Calculated properties

Within HSE06+BSE, CaAl2TiO6 in R-3, rhombohedral is found to have a binding energy of the lowest direct exciton of 1.512 eV, an energy of the lowest bright exciton of 3.838 eV and a refractive index at 589 nm with excitons of 1.983.

Within r2SCAN, Pd2CuAu3 in Cmmm, orthorhombic is found to have a mean Bader basin volume (Pd) of 15.1 Å³, a mean Bader basin volume (Cu) of 11.1 Å³ and a mean Bader basin volume (Au) of 17.5 Å³.

Within r²SCAN+rVV10, Ca2Bi (101) in I4/mmm, tetragonal (terminated by a half layer of Ca, with Ca and Bi beneath, from the bulk band edges) is found to have a surface electron affinity of 2.6 eV.

Re2MoTe6 in C2/m (at 2 GPa) was studied in r²SCAN+rVV10, where its volume equals 24 Å³ per atom.

MgAg2In in P6_3/mmc, hexagonal was studied in r2SCAN, where its reflectance (450 nm) equals 70 %, its reflectance (550 nm) equals 65 %, its reflectance (633 nm) equals 67 % and its reflectance (650 nm) equals 65 %.

Within r²SCAN+U, Na2NiCrF7 in Imma is found to have a mean electron effective mass of 7.40 electron masses.

Within HSE06+BSE, AlB2N3 in I-4m2, tetragonal (under an applied pressure of 4.5 GPa) is found to have a binding energy of the lowest direct exciton of 0.387 eV, an energy of the lowest bright exciton of 4.580 eV and a refractive index at 589 nm with excitons of 2.216.

Cr2NbSe6 in C2/m, monoclinic was studied in r²SCAN+rVV10, where its site moments (Cr) equals 2.73 μB and its site moments (Nb) equals 0.15 μB.